DFT results

According to r²SCAN+rVV10, C9H6O4 in P21/c has a unit-cell volume of 693.9 Å³ and a number of atoms in the cell of 76.

At the MACE-MPA-0 (machine-learned potential) level, Pt2Si3 in P6_3/mmc, No. 194 shows a unit-cell volume (Z = 2) of 160.4 Å³.

According to r2SCAN, ordered Ta0.5Nb0.5P in Pmm2, No. 25 has a unit-cell volume (8 atoms) of 126.8 Å³.

At the PBEsol level, La2YAlO6 in R-3, No. 148 shows a unit-cell volume (hexagonal axes) of 386.3 Å³, a number of atoms in the cell of 30 and a volume per atom of 12.88 Å³.

At the r2SCAN level, FePt in Amm2, No. 38 shows a unit-cell volume (12 atoms) of 168.2 Å³.

At the r²SCANh level, CsInSe2 in C2/c shows a unit-cell volume (Z = 4) of 614.6 Å³.

According to HSE06, Zn2SnS4 in I-42m has a unit-cell volume of 321.9 Å³ and a number of atoms in the cell of 14.

At the r2SCAN level, Gd3RuO7 in Cmc21 shows a unit-cell volume of 579.9 Å³, a number of atoms in the cell of 44 and a volume per atom of 13.18 Å³.

At the PET-MAD-S 1.6 (machine-learned potential) level, ordered Sn0.25Ge0.75Te in Pm-3m, No. 221 shows a unit-cell volume of 225.1 Å³ and a number of atoms in the cell of 8.

According to PBEsol, Cu3Au3As2 in Fmmm, No. 69 has a unit-cell volume of 819.2 Å³ and a number of atoms in the cell of 32.

According to MACE-MPA-0 (machine-learned potential), TaRu3 in I4/mmm, No. 139 has a unit-cell volume of 118.4 Å³, a number of formula units Z of 2 and a volume per atom of 14.80 Å³.

According to r²SCAN+rVV10, Sr4GeS5 in I4, No. 79 has a unit-cell volume (20 atoms) of 524.5 Å³ and a volume per atom of 26.23 Å³.